{"compound": "Y2Ga2AlInN6", "space_group": "#1", "method": "PET-MAD-S 1.6+D3(BJ) (machine-learned potential)", "volume of the conventional unit cell [Å³]": 163.2, "number of formula units Z": 1, "volume per atom [Å³]": 13.60}
{"compound": "Ni3SnO5", "space_group": "#14", "method": "r2SCAN+U+rVV10", "unit cell volume (72 atoms) [Å³]": 735.8, "volume per atom [Å³]": 10.22}
{"compound": "Rb3CrO(CO3)2", "space_group": "#65", "method": "PBE+U", "unit cell volume (26 atoms) [Å³]": 410.8}
{"compound": "HfZrRh2Sb2", "space_group": "#115", "method": "r2SCAN", "conventional cell volume [Å³]": 123.9, "number of formula units Z": 1}
{"compound": "La2PtS", "space_group": "#166", "method": "HSE06", "unit cell volume (hexagonal axes, Z = 3) [Å³]": 324.7}
{"compound": "TiCuAl2", "space_group": "P-6m2", "method": "PBEsol", "volume of the conventional unit cell (4 atoms) [Å³]": 58.68, "volume per atom [Å³]": 14.67}
{"compound": "BN", "space_group": "#160", "method": "r2SCAN", "volume of the conventional unit cell (hexagonal axes, Z = 15) [Å³]": 177.1, "volume per atom [Å³]": 5.902}
{"compound": "ScBeC", "space_group": "P4/nmm", "method": "r2SCAN", "conventional cell volume (Z = 2) [Å³]": 68.04}
{"compound": "B4As3N", "space_group": "#215", "method": "SCAN+rVV10", "unit cell volume (Z = 1) [Å³]": 91.52}
{"compound": "GeRuSi", "space_group": "#216", "method": "PBEsol", "cell volume V (Z = 4) [Å³]": 190.4, "volume per atom [Å³]": 15.86}
{"compound": "rock salt ZrC", "space_group": "#225", "method": "PBE", "cell volume [Å³]": 103.8, "number of atoms in the cell": 8}
{"compound": "PbSnSeTe", "space_group": "#160", "method": "PBEsol", "unit cell volume (hexagonal axes, 12 atoms) [Å³]": 356.4}
{"compound": "Ti2CN", "space_group": "R-3m", "method": "PET-OMAD-S (machine-learned potential)", "volume of the unit cell (hexagonal axes, Z = 3) [Å³]": 114.7}
{"compound": "RbInAs", "space_group": "#12", "method": "r2SCAN", "conventional cell volume [Å³]": 401.1, "number of formula units Z": 4}
{"compound": "NiOTe", "space_group": "#129", "method": "r2SCAN", "unit cell volume (6 atoms) [Å³]": 105.2, "volume per atom [Å³]": 17.53}
{"compound": "In5BSb6", "space_group": "C222", "method": "r2SCAN", "unit cell volume (24 atoms) [Å³]": 762.8}
{"compound": "YAlGe", "space_group": "P-6m2", "method": "r2SCAN", "conventional cell volume [Å³]": 62.04, "number of atoms in the cell": 3}
{"compound": "GaAl2BSb4", "space_group": "#156", "method": "PET-MAD-S 1.6 (machine-learned potential)", "cell volume V [Å³]": 211.4, "number of formula units Z": 1}
{"compound": "Pt6TlSn", "space_group": "#123", "method": "r2SCAN", "unit cell volume (Z = 1) [Å³]": 132.2, "volume per atom [Å³]": 16.52}
{"compound": "Rh2CuAl8", "space_group": "#12", "method": "r2SCAN", "volume of the unit cell (Z = 2) [Å³]": 328.5}
{"compound": "YRh2B", "space_group": "#180", "method": "r2SCAN", "unit cell volume [Å³]": 184.9, "number of formula units Z": 3}
{"compound": "Sb2In2Se3Te3", "space_group": "#6", "method": "LDA", "remark": "doubtful: it relaxed to a cell whose proportions differ from the given one's by over 8%", "unit cell volume (20 atoms) [Å³]": 593.4}
{"compound": "Ca3BeN2O", "space_group": "#123", "method": "PET-OMAD-S (machine-learned potential)", "unit-cell volume (7 atoms) [Å³]": 97.79}
{"compound": "WSi2", "space_group": "#10", "method": "r2SCAN", "volume of the unit cell (Z = 6) [Å³]": 241.0}